Computed values

r²SCAN run on IrPdSn2 (space group Pmc21) finished: imaginary part of the interband dielectric function at 0.5 eV = 34, imaginary part of the interband dielectric function at 0.75 eV = 45, imaginary part of the interband dielectric function at 1 eV = 53, imaginary part of the interband dielectric function at 1.25 eV = 32, imaginary part of the interband dielectric function at 1.5 eV = 23, imaginary part of the interband dielectric function at 2 eV = 18
r²SCAN run on Mg3Ag3Al2 (space group No. 71) finished: imaginary part of the interband dielectric function at 3 eV = 7.6, imaginary part of the interband dielectric function at 5 eV = 1.7
r²SCAN run on Hf4C2SbP (space group No. 187) finished: imaginary part of the interband dielectric function at 0.5 eV = 53, imaginary part of the interband dielectric function at 0.75 eV = 41, imaginary part of the interband dielectric function at 1 eV = 40, imaginary part of the interband dielectric function at 1.25 eV = 39, imaginary part of the interband dielectric function at 1.5 eV = 23, imaginary part of the interband dielectric function at 2 eV = 18
r²SCAN run on VCu3Zn2 (space group No. 123) finished: imaginary part of the interband dielectric function at 0.5 eV = 91, imaginary part of the interband dielectric function at 0.75 eV = 48, imaginary part of the interband dielectric function at 1 eV = 44, imaginary part of the interband dielectric function at 1.25 eV = 35, imaginary part of the interband dielectric function at 1.5 eV = 22, imaginary part of the interband dielectric function at 2 eV = 16